Formula & Symmetry & Theory & Result \\
\hline
SrPb5S6 & C2/m & GGA-PBEsol & cell volume V (Z = 2) 622.2 Å³ \\
SrLu4O7 & Cm & r²SCAN & cell volume V (24 atoms) 324.2 Å³ \\
La2RuRh3Si2P2 & C2 & r²SCAN & cell volume V (20 atoms) 341.6 Å³ \\
VTa2C3 & P-3m1 & r²SCAN & cell volume V (Z = 1) 62.81 Å³ \\